Computed values

| Compound | Space group | Case | Method | Remark | top zone-centre optical mode [cm⁻¹] |
|---|---|---|---|---|---|
| SnMoGe2 | Pmc21 | on the lattice of SnPbGe2 | r2SCAN | without LO-TO splitting | 222 |
| WFeO4Cl | No. 129 | - | r2SCAN+U+rVV10 | has imaginary modes; without LO-TO splitting | 1026 |
| Ba2NBr | No. 166 | - | r2SCAN+rVV10 | without LO-TO splitting | 356 |
| CdGaInO4 | No. 160 | - | PBEsol | without LO-TO splitting | 602 |
| CoSb2S2O4F12 | No. 2 | - | r2SCAN+U+rVV10 | without LO-TO splitting | 1319 |
| Cr9Sr6O2S22 | No. 148 | - | r2SCAN | without LO-TO splitting | 761 |
| Li2NaBrI2 | No. 139 | - | AM05 | without LO-TO splitting | 163 |
| TiCr2MnO6 | No. 146 | - | r2SCAN+U | without LO-TO splitting | 672 |